First-principles data

| Formula | Space group | Method | Formation enthalpy [eV/atom] |
|---|---|---|---|
| AgGa3As2Se2 | No. 42 | DFT-r2SCAN | -0.43 |